Computed values

* HfZrSn2S8 in I-4m2, No. 119: rev-vdW-DF2 unit cell volume 570.5 Å³, number of formula units Z 2